{"compound": "Al/Ti-doped SiO₂ glass (11 cation % Al and 7 cation % Ti)", "method": "r2SCAN", "remark": "a learned potential made the glass", "formation energy [eV/atom]": -2.932}
{"compound": "Al₁₈.₉Si₁₈.₆Sr₂O₄₆.₆N₁₃.₉ glass", "method": "r2SCAN", "remark": "a learned potential made the glass", "formation energy [eV/atom]": -2.560}